* C$_{3}$H$_{4}$KN$_{7}$O in P2$_{1}$, (10$\bar{1}$) facet, K (out of KH) termination above O, H (out of KH) and HN$_{2}$: r2SCAN+rVV10 direction-averaged surface stress (tensile positive) 0.0 N/m
* Al$_{8}$Ge$_{3}$Sr$_{14}$ in R$\bar{3}$, (0001) facet, half a layer of Sr termination above Al: DFT (r2SCAN) direction-averaged surface stress (tensile positive) 0.8 N/m
* TmNiGa4 in Cmcm, (100) surface, ending in TmNiGa4 over TmNiGa4: DFT (r2SCAN) direction-averaged surface stress (tensile positive) 2.5 N/m
* Ca3Mg3In2Ga in P-62m, (10-10) surface, ending in Ca over In: DFT (r2SCAN) direction-averaged surface stress (tensile positive) 0.4 N/m